First-principles data

According to DFT (r2SCAN), orthorhombic YCu6Al5 (space group Fddd) has a principal component of the electric field gradient at the yttrium site of 3.90 ×10²¹ V/m² and a quadrupole asymmetry parameter for yttrium of 0.42.

According to DFT (r2SCAN), monoclinic TiSnF6 (space group C2/c) has a shear modulus μ of 15.5 GPa, a Young modulus of 34.9 GPa, a Poisson's ratio (μ) of 0.13, a calculated density of 3.96 g/cc, a bulk modulus of 14.8 GPa and a universal anisotropy factor A_U of 4.8.

At the DFT (r2SCAN) level, monoclinic Mg2Ni2Ga3 (space group C2/m) shows an average QTAIM charge of Mg of 1.58 e, an average QTAIM charge of Ni of -1.15 e and an average QTAIM charge of Ga of -0.29 e.

According to DFT (r2SCAN), BaSrNF (space group R3m) has a specific heat at constant volume at 298 K of 0.358 J/(g K).